Computed values

| formula | symmetry | functional | remark | result |
|---|---|---|---|---|
| KVN2 | I41/amd | DFT (PBEsol) | - | unit cell volume 275.2 Å³; number of formula units Z 4 |
| VSbCl | P3m1 | vdW-DF-cx | not the ground state | unit cell volume 62.97 Å³; number of atoms in the cell 3 |
| CsKAgInBr6 | F-43m | r2SCAN meta-GGA | - | unit cell volume (40 atoms) 1333 Å³ |
| AlTi2O5 | Cmcm | HSEsol | - | unit cell volume 340.8 Å³; number of formula units Z 4; volume per atom 10.65 Å³ |
| NaYSF2 | P4mm | r2SCAN meta-GGA | - | unit cell volume 89.15 Å³; number of formula units Z 1 |
| Cu5Al | P-62m | r2SCAN meta-GGA | - | unit cell volume (Z = 1) 70.74 Å³ |
| ScIn2AlN4 | Cmmm | HSE06 hybrid DFT | - | unit cell volume 179.9 Å³; number of atoms in the cell 16; volume per atom 11.25 Å³ |
| PtGaGe | F-43m | PET-OMAD-S (machine-learned potential) | - | unit cell volume 210.5 Å³; number of formula units Z 4 |
| ScZr2TaO8 | P-1 | r2SCAN meta-GGA | - | unit cell volume 260.9 Å³; number of atoms in the cell 24 |
| Y2O3 | R-3c | HSE06 hybrid DFT | - | unit cell volume (hexagonal axes, 30 atoms) 434.4 Å³ |
| Sr2PdCuIn4 | Amm2 | r2SCAN meta-GGA | - | unit cell volume (16 atoms) 395.0 Å³; volume per atom 24.69 Å³ |
| Ga4NP2As | P-4m2 | GFN1-xTB (tight binding) | - | unit cell volume (Z = 1) 162.1 Å³ |
| SrMgSCl2 | P2/m | rVV10 | - | unit cell volume 247.6 Å³; number of formula units Z 2; volume per atom 24.76 Å³ |
| AlNb2Mo | Immm | PET-OMat-S (machine-learned potential) | - | unit cell volume 137.1 Å³; number of formula units Z 2; volume per atom 17.14 Å³ |
| Rb2CaSnPo4 | I-42m | r²SCAN+rVV10 | - | unit cell volume (Z = 2) 633.3 Å³ |
| Ag2CdSnSe4 | Fmm2 | DFT (PBEsol) | - | unit cell volume 869.1 Å³; number of formula units Z 4 |